According to r2SCAN+U, monoclinic barium manganese gallium fluoride (BaMnGaF7) in C2/c, #15 has a square root of the per-axis mean-square displacement (MSD) of Ba at 298 K of 0.101 Å, a square root of the per-axis mean-square displacement (MSD) of Mn at 298 K of 0.104 Å, a square root of the per-axis mean-square displacement (MSD) of Ga at 298 K of 0.086 Å and a square root of the per-axis mean-square displacement (MSD) of F at 298 K of 0.123 Å. At the r2SCAN level, tetragonal nickel platinum antimonide (Ni12PtSb3) in P4/mmm, #123 shows a DOS(EF) of 0.86 per eV per atom. At the HSE06 level, hexagonal Tb(OH)3 (remark: 4f levels left out) shows a calculated Eg^dir of 5.49 eV. At the r2SCAN level, orthorhombic Ca2Pd intermetallic in Pnma, #62 shows a Re εr at 633 nm wavelength of -8.4 and a dielectric loss factor ε″ at 633 nm wavelength of 7.8. At the r2SCAN+rVV10 level, Ca2HgUS6 in R3 shows a principal component of the electric field gradient at the uranium site of -4.59 ×10²¹ V/m² and a U quadrupolar asymmetry parameter ηQ of 0.00. At the r2SCAN level, Zr2NiRu in P4/mmm shows a Zr 4d contribution to N(EF) in states per eV per Zr atom of 0.50, a Ni 3d contribution to N(EF) in states per eV per Ni atom of 0.49 and a Ru 4d contribution to N(EF) in states per eV per Ru atom of 0.24. At the r2SCAN level, Sc4AlC2Sb in P-6m2 shows a rigidity modulus of 65.8 GPa, an elastic modulus of 162 GPa, a ν of 0.23, a density of 4.10 g/cm³, a bulk modulus (K) of 99.2 GPa and a universal anisotropy index A^U of 0.07. According to r2SCAN+rVV10 with HSE06 band edges, I-42m Cu2HgGeS4(103) on Cm ScAl3N4(010) [wurtzite (11-20)] has a valence band discontinuity ΔEv (positive if higher in the film) of 1.55 eV and a conduction band discontinuity ΔEc (positive if higher in the film) of -2.40 eV. At the r2SCAN level, tetragonal CaLa2Cu intermetallic in P4/mmm, #123 shows a magnitude of the La quadrupole coupling constant of 31.4 MHz, a max. NQR freq. (La) of 6.73 MHz, a principal component of the electric field gradient at the copper site of 0.71 ×10²¹ V/m², a Cu quadrupolar asymmetry parameter ηQ of 0.00, a magnitude of the Cu quadrupole coupling constant of 3.79 MHz and a max. NQR freq. (Cu) of 1.89 MHz. According to r2SCAN+U+rVV10, rhombohedral nickel molybdenum oxide (NiMoO4) in R-3, #148 has a bulk modulus of 53 GPa. At the PET-OMat-S (machine-learned potential) level, Co8SiGe in P4/m shows a transverse wave speed cT in a polycrystalline solid of 3.025 km/s and a Debye temperature (elastic) of 453.2 K. At the r2SCAN shifted to the HSE06 gap level, tetragonal NaZnPO4 in I-4, #82 shows a n⊥c (λ = 589 nm) of 1.55 and a refractive index nc at 589 nm of 1.54. According to r2SCAN, Heusler MgNi2In has a DOS(EF) of 0.57 per eV per atom. According to r2SCAN+U shifted to the HSE06 gap, tetragonal magnesium niobium molybdenum oxide (MgNbMoO6) in P42nm, #102 has a long-wavelength refractive index of 2.44, an electronic part of the relative permittivity (εel) of 5.93, a real part of the complex refractive index at 589 nm of 2.66, a Δn(λ → ∞) of 0.054, a Δn(589 nm) of 0.099 and a photon energy at which the direct absorption coefficient reaches 1 μm⁻¹ of 1.96 eV. According to r2SCAN, orthorhombic Ti3Ir2NiIn2Al(010) in Amm2, #38 (19.0 Å film) has a surface energy per unit area of 1.9 J/m². According to r2SCAN, tetragonal YMg2Ag2 intermetallic in I4/mmm, #139 has an Y 4d contribution to N(EF) in states per eV per Y atom of 1.32 and an Ag 4d contribution to N(EF) in states per eV per Ag atom of 0.042. According to r2SCAN+rVV10, P63/mmc AuSn(10-11)/I4/mmm CaO2(001) has a shortest interatomic distance across the interface of 1.95 Å and an interfacial dipole of 0.50 eV. According to r2SCAN, cubic FeRu intermetallic in Pm-3m, #221 has an E_form of 0.1 eV atom⁻¹. According to r2SCAN+D4, SbCl3F2 in I-4 has a magnetization M of 0.0 μB/atom. At the r2SCAN level, monoclinic yttrium scandium carbide (YScC) in P2/m, #10 (+1.6% uniaxial strain along [010]) shows a longest Sc–X distance (X = first-shell neighbor) of 2.336 Å and an average strain perpendicular to the loading direction of -0.376 %. At the BEEF-vdW level, Rb2K2CdP2 in R-3m shows a calculated energy band gap of 0.7 eV. At the r2SCAN+rVV10 with HSE06 band edges level, the tetragonal zirconia-structured ZrO2(101)–Pd(001) interface shows an Ec − EF at the interface of 2.24 eV. According to r2SCAN+U, rhombohedral W2(PO4)3 in R-3, #148 has a largest sphere-integrated spin magnetisation of 0.97 μB. According to PBEsol+DMFT at 600 K with a fixed double counting, monoclinic calcium titanium vanadium nitride (Ca3Ti2VN6) in P21/m, #11 (double counting: fixed, bands: pbesol, kelvin: 600) has a magnetic-ion character at the poorer band edge in DMFT, set to 0 if gapless or if a wide band determines the gap of 0.00 %. According to r2SCAN, a neutral O vacancy in Y3InO6 in Ia-3 (O-rich) has a ΔEf of 5.4 eV. According to r2SCAN+rVV10, Im-3m Nb(100)/Cmcm Fe3Al2Si4(021) has an ideal work of separation of 4.60 J/m², a shortest interatomic distance across the interface of 2.36 Å and a V_CPD of -1.13 eV. According to r2SCAN+rVV10, monoclinic Tl2CeP2S7 in P21/c, #14 has an electron mass parallel to the b-axis of 13 m_0. According to PBEsol + SOC, cubic strontium iridium phosphide (SrIrP) in P213, #198 has a median phonon energy weighted by contribution to the resistivity at 77 K of 10 meV. According to r2SCAN, ScZn2In in P4/mmm has an interband imaginary permittivity ε″ at 0.5 eV of 32, an interband imaginary permittivity ε″ at 0.75 eV of 27, an interband imaginary permittivity ε″ at 1 eV of 25, an interband imaginary permittivity ε″ at 1.25 eV of 22, an interband imaginary permittivity ε″ at 1.5 eV of 17 and an interband imaginary permittivity ε″ at 2 eV of 18. At the r2SCAN level, monoclinic Sb2TlO4F in C2/m, #12 shows a calculated energy band gap of 1.1 eV. According to r2SCAN with HSE06 band edges, a substitutional P impurity at the Si site (P_{Si}) in triclinic Ag10Si4O13 in P-1, #2 (site 2i at 0.07 0.97 0.25) has a (0/+) defect level above the top of the valence band of 1.58 eV and a (0/+) defect level below the bottom of the conduction band of 0.05 eV. At the r2SCAN level, hexagonal Ti2FeGa3 intermetallic in P63/mmc, #194 shows a NN Ga–Ga separation of 2.48 Å, a dNN(Fe–Ga) of 2.49 Å and a dNN(Ti–Ga) of 2.86 Å.